First-principles data

Task: estimate the PBE result for Au3Pd5Th6 (space group R3, No. 146).
Answer: volume 23.7 Å³/atom